With r2SCAN+U, we obtain for triclinic SrAg2CoF8 (space group No. 1) a unit cell volume of 164.8 Å³, a number of atoms in the cell of 12 and a volume per atom of 13.73 Å³.

With PBE, we obtain for rhombohedral Hg4SeTe3 (space group No. 160) a unit cell volume (hexagonal axes) of 850.4 Å³ and a number of formula units Z of 3.

Calculations on tetragonal PtHg2 (space group No. 123) with B3LYP yield a conventional cell volume of 71.88 Å³ and a number of formula units Z of 1.

Calculations on CoNi2Si6 (space group I4/mmm) with r2SCAN+rVV10 yield a unit cell volume of 227.6 Å³, a number of formula units Z of 2 and a volume per atom of 12.65 Å³.

With HSE06, we obtain for monoclinic Y6P2As3Sb (space group No. 12) a unit cell volume (24 atoms) of 594.8 Å³ and a volume per atom of 24.78 Å³.

With r²SCAN, we obtain for monoclinic YAu (space group No. 11) a volume of the unit cell of 95.11 Å³ and a number of formula units Z of 2.

With MACE-MPA-0 (machine-learned potential), we obtain for tetragonal Ru2CoNiSi8 (space group No. 99) a unit cell volume (12 atoms) of 169.6 Å³ and a volume per atom of 14.13 Å³.

Calculations on rhombohedral Y7PdBr12 (space group No. 148) with r2SCAN+rVV10 yield a volume of the conventional unit cell (hexagonal axes) of 1823 Å³, a number of formula units Z of 3 and a volume per atom of 30.38 Å³.

With PBE, we obtain for orthorhombic CoRh2CuAl8 (space group No. 65) a conventional cell volume (24 atoms) of 393.2 Å³ and a volume per atom of 16.38 Å³.

Calculations on tetragonal HfCu2Zn (space group No. 123) with MACE-MPA-0 (machine-learned potential) yield a volume of the conventional unit cell of 60.48 Å³, a number of formula units Z of 1 and a volume per atom of 15.12 Å³.

With MACE-MPA-0 (machine-learned potential), we obtain for orthorhombic CsCuS (space group No. 63) a unit cell volume (Z = 4) of 477.3 Å³.

Calculations on Eu2CoAl6 (space group Fm-3m) with PBE yield a volume of the conventional unit cell (Z = 4) of 684.4 Å³ and a volume per atom of 19.01 Å³.

With HSEsol, we obtain for TaS (space group P63/mmc) a cell volume of 59.04 Å³ and a number of formula units Z of 2.

Calculations on SnGeTe2 (space group Cm) with r2SCAN+rVV10 yield a volume of the unit cell (8 atoms) of 236.3 Å³.

Calculations on rhombohedral MnCoV2O6 (space group No. 146) with PBE+U yield a unit cell volume (hexagonal axes, 30 atoms) of 321.9 Å³.

With GFN1-xTB (tight binding), we obtain for NbW3S7Se (space group P3m1) a cell volume (12 atoms) of 205.5 Å³.

With PBEsol, we obtain for LaY2Si (space group R-3m) a volume of the conventional unit cell (hexagonal axes) of 345.8 Å³ and a number of formula units Z of 3.

Calculations on scheelite ZrGeO4 with BLYP yield a volume of the unit cell of 265.9 Å³ and a number of atoms in the cell of 24.

With r²SCAN, we obtain for monoclinic MoAs2 (space group No. 12) a volume of the conventional unit cell of 203.5 Å³ and a number of formula units Z of 4.

Calculations on rhombohedral Ca3Pd7Au2 (space group No. 166) with r²SCAN yield a unit cell volume (hexagonal axes, Z = 3) of 677.5 Å³.

With r²SCAN, we obtain for tetragonal CuAg8 (space group No. 139) a volume of the conventional unit cell of 299.7 Å³, a number of formula units Z of 2 and a volume per atom of 16.65 Å³.

Calculations on NaLiBa4O2 (space group I422) with r2SCAN+rVV10 yield a unit cell volume (16 atoms) of 674.7 Å³.

Calculations on cubic Na2C2 (space group No. 205) with r²SCAN yield a conventional cell volume of 285.4 Å³ and a number of atoms in the cell of 16.

With PBE+U, we obtain for monoclinic CsAgCoF4 (space group No. 14) a cell volume V of 624.1 Å³ and a number of atoms in the cell of 28.

Calculations on MgPd2Zn (space group Fm-3m) with SevenNet-0 (machine-learned potential) yield a conventional cell volume of 244.0 Å³, a number of formula units Z of 4 and a volume per atom of 15.25 Å³.

Calculations on cubic CdO (space group No. 216) with MACE-MPA-0 (machine-learned potential) yield a cell volume V of 136.6 Å³ and a number of formula units Z of 4.

Calculations on orthorhombic TaPb2 (space group No. 70) with SevenNet-l3i5 (machine-learned potential) yield a cell volume V (Z = 16) of 1195 Å³ and a volume per atom of 24.90 Å³.

Calculations on trigonal MnCoNi (space group No. 156) with PBE yield a volume of the unit cell of 33.80 Å³ and a number of atoms in the cell of 3.

Calculations on BaTeP2O8 (space group C2/m) with AM05 yield a volume of the unit cell (Z = 2) of 364.4 Å³.

Calculations on BaZn2GeSn (space group I4mm) with SevenNet-0 (machine-learned potential) yield a unit cell volume (Z = 2) of 246.6 Å³ and a volume per atom of 24.66 Å³.

Calculations on TlSe-type TlS with PET-OMat-S (machine-learned potential) yield a cell volume (Z = 8) of 443.4 Å³ and a volume per atom of 27.71 Å³.

With rev-vdW-DF2, we obtain for tetragonal NiO (space group No. 129) a cell volume V of 41.47 Å³ and a number of formula units Z of 2.